DFT results

MgInGa4S8 (F-43m), -3% uniaxial strain along [111]; r²SCAN; volume per atom: 19.8 Å^3/atom
Sr$_2$MnN$_3$ (Cmcm, #63); r²SCAN; volume per atom: 16.2 Å^3/atom